Calculations on monoclinic RhSi (P2_1/c) with HSE06+SOC yield an intrinsic thermopower along the third most conductive direction at 300 K of 35 μV K⁻¹, an intrinsic thermopower along the third most conductive direction at 600 K of 53 μV K⁻¹ and an intrinsic thermopower along the third most conductive direction at 900 K of 50 μV K⁻¹. With r²SCAN+SOC, we obtain for monoclinic AuS (C2/m) (remark: The undoped crystal's own electrons and holes change the coefficient by 10 μV/K or more up to 10¹⁸ per cm³ at 600 K and up to 10¹⁹ at 900 K, and the second set's often at heavier doping and lower temperature too. Those values, of which some even have their sign reversed, hang on the gap, and on giving electrons and holes the same relaxation time. r2SCAN usually makes a gap too narrow. HSE06 gives these bands a gap of 1.00 eV) an intrinsic thermopower along the third most conductive direction at 300 K of 472 μV K⁻¹, an intrinsic thermopower along the third most conductive direction at 600 K of 247 μV K⁻¹ and an intrinsic thermopower along the third most conductive direction at 900 K of 169 μV K⁻¹. With HSE06+SOC, we obtain for orthorhombic CoAsS (Pmn2_1) a Seebeck coefficient Sa of the undoped material at 600 K of 464 μV K⁻¹, a Seebeck coefficient Sa of the undoped material at 900 K of 340 μV K⁻¹, a thermopower S (undoped, b direction, 600 K) of 156 μV K⁻¹, a thermopower S (undoped, b direction, 900 K) of 78 μV K⁻¹, a Seebeck coefficient along c at zero doping and T = 600 K of 44 μV K⁻¹ and a Seebeck coefficient along c at zero doping and T = 900 K of 27 μV K⁻¹. With r²SCAN+SOC, we obtain for Yb4Mg3H14 (P-62m) (remark: The undoped crystal's own electrons and holes change the coefficient by 10 μV/K or more up to 10¹⁹ per cm³ at 300 K, up to 10²¹ at 600 K and up to 10²¹ at 900 K, and the second set's often at heavier doping and lower temperature too. Those values, of which some even have their sign reversed, hang on the gap, and on giving electrons and holes the same relaxation time. r2SCAN usually makes a gap too narrow. HSE06 gives these bands a gap of 1.83 eV; The holes are so heavy that they may hop rather than move in bands, which the calculation assumes) an intrinsic S at 300 K of -664 μV K⁻¹, an intrinsic S at 600 K of -337 μV K⁻¹ and an intrinsic S at 900 K of -238 μV K⁻¹. With r²SCAN+SOC, we obtain for rhombohedral ZrTi2Ni9 (R-3m) (remark: The undoped crystal's own electrons and holes change the coefficient by 10 μV/K or more up to 10²¹ per cm³ at 300 K, up to 10²¹ at 600 K and up to 10²¹ at 900 K, and the second set's often at heavier doping and lower temperature too. Those values, of which some even have their sign reversed, hang on the overlap, and on giving electrons and holes the same relaxation time. HSE06 gives these bands no gap) an intrinsic S at 300 K of -15 μV K⁻¹, an intrinsic S at 600 K of -5 μV K⁻¹ and an intrinsic S at 900 K of 8 μV K⁻¹. With r²SCAN+SOC, we obtain for monoclinic Al3AsTe3 (Cm) (remark: The undoped crystal's own electrons and holes change the coefficient by 10 μV/K or more up to 10¹⁹ per cm³ at 900 K, and the second set's often at heavier doping and lower temperature too. Those values hang on the gap, and on giving electrons and holes the same relaxation time. r2SCAN usually makes a gap too narrow. HSE06 gives these bands a gap of 1.13 eV) an intrinsic S at 600 K of -255 μV K⁻¹ and an intrinsic S at 900 K of -202 μV K⁻¹. Calculations on monoclinic Ag2HgSnTe2S2 (C2) with r²SCAN+SOC (remark: The undoped crystal's own electrons and holes change the coefficient by 10 μV/K or more up to 10¹⁸ per cm³ at 300 K, up to 10¹⁹ at 600 K and up to 10²⁰ at 900 K, and the second set's often at heavier doping and lower temperature too. Those values, of which some even have their sign reversed, hang on the gap, and on giving electrons and holes the same relaxation time. r2SCAN usually makes a gap too narrow. HSE06 gives these bands a gap of 0.58 eV) yield an undoped Seebeck coefficient along the best-conducting direction at 300 K of -214 μV K⁻¹, an undoped Seebeck coefficient along the best-conducting direction at 600 K of -126 μV K⁻¹, an undoped Seebeck coefficient along the best-conducting direction at 900 K of -96 μV K⁻¹, a thermoelectric power of the undoped crystal along its second-best conducting axis at 300 K of -226 μV K⁻¹, a thermoelectric power of the undoped crystal along its second-best conducting axis at 600 K of -130 μV K⁻¹ and a thermoelectric power of the undoped crystal along its second-best conducting axis at 900 K of -109 μV K⁻¹. With HSE06+SOC, we obtain for BeP2 (C2/c) an intrinsic S at 900 K of 34 μV K⁻¹. With HSE06, we obtain for PbFCl-type NdSeF a Seebeck coefficient Sa of the undoped material at 900 K of -151 μV K⁻¹ and a Seebeck coefficient along c at zero doping and T = 900 K of -883 μV K⁻¹. Calculations on stannite Cu2CdSnSe4 (I-42m) with r²SCAN+SOC (remark: The undoped crystal's own electrons and holes change the coefficient by 10 μV/K or more up to 10¹⁹ per cm³ at 300 K, up to 10²⁰ at 600 K and up to 10²⁰ at 900 K, and the second set's often at heavier doping and lower temperature too. Those values, of which some even have their sign reversed, hang on the gap, and on giving electrons and holes the same relaxation time. r2SCAN can close a real gap) yield an intrinsic S at 300 K of -65 μV K⁻¹, an intrinsic S at 600 K of -52 μV K⁻¹ and an intrinsic S at 900 K of -48 μV K⁻¹. Calculations on monoclinic Cu3TaTeSe2S (Cm) with r²SCAN+SOC yield an intrinsic S at 900 K of 225 μV K⁻¹. Calculations on monoclinic La4N2Te2S (C2/m) with HSE06+SOC yield an intrinsic S at 600 K of 54 μV K⁻¹ and an intrinsic S at 900 K of 13 μV K⁻¹. With HSE06+SOC, we obtain for Ag2MgGeSe4 (I-4) an intrinsic S at 900 K of -666 μV K⁻¹. With r²SCAN+SOC, we obtain for Tl2Hg2PdCl8 (C2/m) (remark: The holes are so heavy that they may hop rather than move in bands, which the calculation assumes) an intrinsic S at 900 K of -763 μV K⁻¹. Calculations on CaPb2UO6 (P21/c) with r²SCAN+SOC yield an undoped Seebeck coefficient along the best-conducting direction at 900 K of 993 μV K⁻¹, a thermoelectric power of the undoped crystal along its second-best conducting axis at 900 K of 952 μV K⁻¹ and an intrinsic thermopower along the third most conductive direction at 900 K of 908 μV K⁻¹. With r²SCAN+SOC, we obtain for Ba3Ta2S8 (P2/m) (remark: The undoped crystal's own electrons and holes change the coefficient by 10 μV/K or more up to 10¹⁸ per cm³ at 900 K, and the second set's often at heavier doping and lower temperature too. Those values hang on the gap, and on giving electrons and holes the same relaxation time. r2SCAN usually makes a gap too narrow. HSE06 gives these bands a gap of 1.36 eV) an undoped Seebeck coefficient along the best-conducting direction at 600 K of -173 μV K⁻¹, an undoped Seebeck coefficient along the best-conducting direction at 900 K of -161 μV K⁻¹, a thermoelectric power of the undoped crystal along its second-best conducting axis at 600 K of -519 μV K⁻¹, a thermoelectric power of the undoped crystal along its second-best conducting axis at 900 K of -446 μV K⁻¹, an intrinsic thermopower along the third most conductive direction at 600 K of -328 μV K⁻¹ and an intrinsic thermopower along the third most conductive direction at 900 K of -228 μV K⁻¹. With r²SCAN+SOC, we obtain for ZrAs2 (Pnma) (remark: The undoped crystal's own electrons and holes change the coefficient by 10 μV/K or more up to 10²⁰ per cm³ at 300 K, up to 10²¹ at 600 K and up to 10²¹ at 900 K, and the second set's often at heavier doping and lower temperature too. Those values, of which some even have their sign reversed, hang on the overlap, and on giving electrons and holes the same relaxation time. r2SCAN can close a real gap. HSE06 gives these bands no gap) a Seebeck coefficient Sa of the undoped material at 300 K of -35 μV K⁻¹, a Seebeck coefficient Sa of the undoped material at 600 K of -49 μV K⁻¹, a Seebeck coefficient Sa of the undoped material at 900 K of -49 μV K⁻¹, a thermopower S (undoped, b direction, 300 K) of 9 μV K⁻¹, a thermopower S (undoped, b direction, 600 K) of 18 μV K⁻¹ and a thermopower S (undoped, b direction, 900 K) of 21 μV K⁻¹. With HSE06+SOC, we obtain for orthorhombic Sr3P4 (Fdd2) a Seebeck coefficient Sa of the undoped material at 900 K of -234 μV K⁻¹, a thermopower S (undoped, b direction, 900 K) of -632 μV K⁻¹ and a Seebeck coefficient along c at zero doping and T = 900 K of -422 μV K⁻¹. Calculations on WC-type NbN (P-6m2) with HSE06+SOC yield an intrinsic S at 300 K of 6 μV K⁻¹, an intrinsic S at 600 K of 26 μV K⁻¹ and an intrinsic S at 900 K of 48 μV K⁻¹. With r²SCAN+SOC, we obtain for Bi2TeSe2 (R3m) (remark: The undoped crystal's own electrons and holes change the coefficient by 10 μV/K or more up to 10¹⁸ per cm³ at 300 K, up to 10¹⁹ at 600 K and up to 10²⁰ at 900 K, and the second set's often at heavier doping and lower temperature too. Those values, of which some even have their sign reversed, hang on the gap, and on giving electrons and holes the same relaxation time. r2SCAN usually makes a gap too narrow. HSE06 gives these bands a gap of 0.05 eV) an intrinsic S at 300 K of -26 μV K⁻¹. Calculations on monoclinic Sr2SnTe2S2 (P2_1/m) with HSE06+SOC yield an intrinsic S at 600 K of -287 μV K⁻¹ and an intrinsic S at 900 K of -253 μV K⁻¹. With HSE06+SOC, we obtain for orthorhombic BaSrMgBi2 (Cmc2_1) a Seebeck coefficient along c at zero doping and T = 300 K of 448 μV K⁻¹, a Seebeck coefficient along c at zero doping and T = 600 K of 217 μV K⁻¹ and a Seebeck coefficient along c at zero doping and T = 900 K of 137 μV K⁻¹. Calculations on orthorhombic La3BiO4Se3 (Amm2) with r²SCAN+SOC yield an intrinsic S at 900 K of 406 μV K⁻¹. Calculations on trigonal Ba3Te2Se (P-3m1) with r²SCAN+SOC yield a Seebeck coefficient Sa of the undoped material at 900 K of -423 μV K⁻¹ and a Seebeck coefficient along c at zero doping and T = 900 K of -661 μV K⁻¹. With HSE06+SOC, we obtain for Ba2TiSe2S2 (I4/mmm) a Seebeck coefficient Sa of the undoped material at 300 K of -602 μV K⁻¹, a Seebeck coefficient Sa of the undoped material at 600 K of -342 μV K⁻¹, a Seebeck coefficient Sa of the undoped material at 900 K of -236 μV K⁻¹, a Seebeck coefficient along c at zero doping and T = 300 K of 797 μV K⁻¹, a Seebeck coefficient along c at zero doping and T = 600 K of 514 μV K⁻¹ and a Seebeck coefficient along c at zero doping and T = 900 K of 432 μV K⁻¹. With r²SCAN+SOC, we obtain for tetragonal Tb2MgGe2 (P4/mbm) (remark: The undoped crystal's own electrons and holes change the coefficient by 10 μV/K or more up to 10²¹ per cm³ at 300 K, up to 10²¹ at 600 K and up to 10²¹ at 900 K, and the second set's often at heavier doping and lower temperature too. Those values hang on the overlap, and on giving electrons and holes the same relaxation time. r2SCAN can close a real gap. In the DFT code and without spin-orbit coupling, HSE06 gives these bands no gap) a Seebeck coefficient Sa of the undoped material at 300 K of 9 μV K⁻¹, a Seebeck coefficient Sa of the undoped material at 600 K of 18 μV K⁻¹, a Seebeck coefficient Sa of the undoped material at 900 K of 26 μV K⁻¹, a Seebeck coefficient along c at zero doping and T = 300 K of -4 μV K⁻¹, a Seebeck coefficient along c at zero doping and T = 600 K of -9 μV K⁻¹ and a Seebeck coefficient along c at zero doping and T = 900 K of -14 μV K⁻¹. Calculations on trigonal Ag3O (P-31m) with r²SCAN+SOC (remark: The undoped crystal's own electrons and holes change the coefficient by 10 μV/K or more up to 10²¹ per cm³ at 300 K, up to 10²¹ at 600 K and up to 10²¹ at 900 K, and the second set's often at heavier doping and lower temperature too. Those values, of which some even have their sign reversed, hang on the overlap, and on giving electrons and holes the same relaxation time. r2SCAN can close a real gap. HSE06 gives these bands no gap) yield an intrinsic S at 300 K of -7 μV K⁻¹, an intrinsic S at 600 K of -13 μV K⁻¹ and an intrinsic S at 900 K of -19 μV K⁻¹. With r²SCAN+SOC, we obtain for orthorhombic Zn2SnSiN4 (Pmn2_1) a Seebeck coefficient Sa of the undoped material at 900 K of -344 μV K⁻¹, a thermopower S (undoped, b direction, 900 K) of -856 μV K⁻¹ and a Seebeck coefficient along c at zero doping and T = 900 K of -800 μV K⁻¹. Calculations on monoclinic LaCuSe2 (P2_1/c) with r²SCAN+SOC yield an undoped Seebeck coefficient along the best-conducting direction at 600 K of 225 μV K⁻¹, an undoped Seebeck coefficient along the best-conducting direction at 900 K of 159 μV K⁻¹, a thermoelectric power of the undoped crystal along its second-best conducting axis at 600 K of -585 μV K⁻¹, a thermoelectric power of the undoped crystal along its second-best conducting axis at 900 K of -368 μV K⁻¹, an intrinsic thermopower along the third most conductive direction at 600 K of 302 μV K⁻¹ and an intrinsic thermopower along the third most conductive direction at 900 K of 106 μV K⁻¹. Calculations on monoclinic CaSnS2 (P2_1/m) with r²SCAN+SOC (remark: The undoped crystal's own electrons and holes change the coefficient by 10 μV/K or more up to 10¹⁸ per cm³ at 900 K, and the second set's often at heavier doping and lower temperature too. Those values hang on the gap, and on giving electrons and holes the same relaxation time. r2SCAN usually makes a gap too narrow. HSE06 gives these bands a gap of 0.81 eV) yield an intrinsic S at 300 K of 181 μV K⁻¹, an intrinsic S at 600 K of 124 μV K⁻¹ and an intrinsic S at 900 K of 94 μV K⁻¹. Calculations on monoclinic Rb2Te5 (C2/m) with HSE06+SOC yield an intrinsic S at 600 K of -261 μV K⁻¹ and an intrinsic S at 900 K of -232 μV K⁻¹. With r²SCAN+SOC, we obtain for 1T-ZrS2 (remark: The undoped crystal's own electrons and holes change the coefficient by 10 μV/K or more up to 10¹⁸ per cm³ at 900 K, and the second set's often at heavier doping and lower temperature too. Those values hang on the gap, and on giving electrons and holes the same relaxation time. r2SCAN usually makes a gap too narrow. HSE06 gives these bands a gap of 1.66 eV) an intrinsic S at 600 K of -67 μV K⁻¹ and an intrinsic S at 900 K of -55 μV K⁻¹.